DFT results

AgMn2AlO4 (silver manganese aluminum oxide) (I-42m) by GGA-PBEsol (remark: not the ground state) => B0 127 GPa
Rb (I4/mmm) by r2SCAN meta-GGA => B0 3 GPa [experiment: Rb (Im-3m): bulk modulus 2.61 GPa (isothermal, diamond anvil cell XRD)]
YIr3B2 (yttrium iridium boride) (P6/mmm) by r2SCAN meta-GGA => ħω_p (intraband, unscreened) 4.40 eV, minimum unscreened ħω_p over polarizations 3.33 eV, first (lowest) plasmon energy 10.52 eV, αs (opaque sample) 44 %, VLT (10 nm film) 22 %, bandwidth of hyperbolic dispersion 0.00 eV
C7H13N3 (P-1) by r2SCAN+rVV10 => distance to the convex hull 132 meV per atom, atomization energy per atom 4.41 eV per atom, theoretical density 1.33 g/cc
GeCu2O4 (C2/c), uniaxial strain ∥ [100]: +1.2% by HSE06 hybrid DFT (remark: without LO-TO splitting) => highest optical phonon frequency at Γ 806 cm^-1
AlPSe2S2 (P1) by r2SCAN+rVV10 => ⟨V_Bader⟩(Al) 5.9 Å^3, ⟨V_Bader⟩(P) 12.6 Å^3, ⟨V_Bader⟩(Se) 32.7 Å^3, ⟨V_Bader⟩(S) 30.1 Å^3
CeY3S6 (cerium yttrium sulfide) (P2_1/m), (100) slab, Ce-terminated, with S beneath by r2SCAN meta-GGA => m_loc of the uppermost Ce sites 0.97 Bohr magnetons
Ba4PdPtCl2 (barium palladium platinum chloride) (P2/m) by r2SCAN+rVV10 => interband ε2 at 3 eV 5.8, interband ε2 at 5 eV 4.6